Computed values

Q: What does r2SCAN+rVV10 give for the 151Eu Mössbauer spectrum of trigonal Eu1 Se3 Sr2 (space group P3̄m1)?
A: The Eu isomer shift δ (vs. EuF₃) is -11.8 mm/s, the Eu Mössbauer quadrupole coupling constant e²qQ is 1.00 mm/s, the principal EFG component V_zz at the Eu site is 0.79 ×10²¹ V/m² and the asymmetry parameter η of the Eu EFG tensor is 0.00.

Task: estimate the r²SCAN result for the 151Eu Mössbauer spectrum of tetragonal Ca3 Eu1 Mn2 O8 (space group P4mm).
Answer: Eu isomer shift δ (vs. EuF₃) -4.9 mm/s